crystal	space group	system	theory	remark	result
TiPd5In4	P4/mmm	-	DFT (r2SCAN)	-	absorption cross section per particle volume (C_abs/V) for a small sphere immersed in water, 400 to 700 nm 22 μm²/μm³; absorption cross section per particle volume (C_abs/V) for a small sphere immersed in water, 700 to 1350 nm 5.3 μm²/μm³
AlIn₇As₈	F-43m	In antisite on the Al site, in the growth that favours it most	r²SCAN+rVV10 with HSE06 band edges	Its formation energy is below zero at every Fermi level, so either the crystal takes up this defect in bulk, or a competing phase that would limit it isn't listed	ΔE_f(q = 0) with the Fermi energy at the VBM -0.17 eV
Ag2ZnSiO4	I-4	-	DFT (r2SCAN)	-	effective mass of holes in the a–b plane 2.5 m0; hole eff. mass (c direction) 6.4 m0
Sn₃Ti₂O₁₀	Cmm2	-	DFT (r2SCAN)	-	pressure derivative of the band gap 13.5 meV/GPa; calculated bandgap volume deformation potential α_V -2.89 eV; calculated a_V (lowest direct gap) -2.89 eV; bulk modulus under hydrostatic loading 214 GPa
MnCsI₂Br	I4cm	-	r²SCAN+U+rVV10 shifted to the HSE06 gap	-	ordinary refractive index at 589 nm 2.10; c-axis refractive index at 589 nm 1.96
Ir(001) bonded to AlF₃(10−10) (rhombohedral trifluoride type)	-	-	r²SCAN+rVV10 with HSE06 band edges	-	electron barrier height 3.38 eV
amorphous TiAlLaOx (Ti:Al:La = 63:20:17)	-	-	r²SCAN+rVV10	a learned potential made the glass	vibrational specific heat (harmonic, T = 100 K) 0.213 J/g·K; vibrational specific heat (harmonic, T = 150 K) 0.340 J/g·K; vibrational specific heat (harmonic, T = 200 K) 0.442 J/g·K; vibrational specific heat (harmonic, T = 250 K) 0.520 J/g·K; vibrational specific heat (harmonic, T = 300 K) 0.578 J/g·K; vibrational specific heat (harmonic, T = 400 K) 0.654 J/g·K
GeCl3	R-3	-	G0W0+BSE	-	E_b^exc of the direct-exciton ground state 1.611 eV; lowest bright exciton energy 5.547 eV; E_onset (α = 10 μm⁻¹) 5.383 eV; reflectance at 589 nm 6.195 %; n at 589 nm 1.663
SnInSb	P3m1	-	PBEsol + SOC	-	maximum phonon energy 17 meV
amorphous Al-Ca-B-O-N (cation ratio Al:Ca:B = 37:32:31, N/(N+O) = 0.07)	-	-	DFT (r2SCAN)	a learned potential made the glass	static dielectric constant ε_0 8.853
Ga₁₂ZnAg₃	P4/mmm	-	DFT (r2SCAN)	-	real permittivity ε′ at 633 nm -46; imaginary relative permittivity (2nk) at 633 nm 24
Rh₁₉Sr₅P₁₂	P-62m	-	DFT (r2SCAN)	-	E_f -1.0 eV atom⁻¹
La₃Te₅	P6₃/mcm	-	r²SCAN+rVV10	-	luminous transmittance T_lum for a 10 nm thin film 45 %; width of the energy range where the principal components of Re ε differ in sign 0.95 eV; interband ε_2 averaged over 800–2500 nm 0.43
Fe₄CaO₆(130) slab	Cmcm	half a layer of CaO termination above O	r²SCAN+U	-	sphere-integrated magnetisation of the outermost iron atoms 3.80 μ_B
BiScTaO6	P42nm	-	DFT (r2SCAN)	-	real permittivity ε′ at 633 nm 6.2; imaginary relative permittivity (2nk) at 633 nm 3.1
GaAg₆Sb	P4/mmm	-	DFT (r2SCAN)	-	wavelength of the reflectance dip 520 nm; reflectance at the dip minimum 57 %
Na₂ThP₂O₈	C2/c	-	DFT (r2SCAN)	-	energy above the hull (EAH) 0.0 meV per atom; cohesive energy per atom 5.79 eV atom⁻¹; ρ 4.79 g/cm³; SOC-corrected formation energy -2.899 eV atom⁻¹
orthorhombic GeS	-	-	r²SCAN+rVV10	-	coefficient of thermal expansion (CTE) in the a direction at 300 K 12.8 ×10⁻⁶ K⁻¹; α_b (300 K) 11.4 ×10⁻⁶ K⁻¹; c-axis CTE at 300 K 8.9 ×10⁻⁶ K⁻¹
La4N2Te2S	C2/m	at 300 K	r²SCAN+rVV10	-	cutoff frequency for 50% of the phonon heat transport in 100 nm grains 66 cm^-1; cutoff frequency for 90% of the phonon heat transport in 100 nm grains 326 cm^-1
Ni3Si on ZnO(10-10)	-	-	DFT (r2SCAN)	-	interface energy per unit area 1.09 J/m²
GaIrRuY₂	Imm2	-	DFT (r2SCAN)	-	perceptual lightness L* 74; a* 4; color parameter b* -1; CIELAB chroma C* 4
Ca₃SrGe₂	Pmc2₁	substitutional B impurity at the Ge site, site 2a at 0 0.36 0.76	r²SCAN with HSE06 band edges	-	(0/+) defect level above the top of the valence band 0.04 eV; (0/+) defect level below the bottom of the conduction band 0.77 eV; (−/0) defect level above the top of the valence band 0.49 eV; (−/0) defect level below the bottom of the conduction band 0.33 eV
Zr3GaN	Cmcm	-	DFT (r2SCAN)	-	perceptual lightness L* 74; a* 2; color parameter b* 2; CIELAB chroma C* 3
AlGaCuPN₄	I-4	-	AFQMC on cohesion (with the RPA's size correction)	-	E_coh (AFQMC) 4.83 eV atom⁻¹; correlation share of E_coh 47 %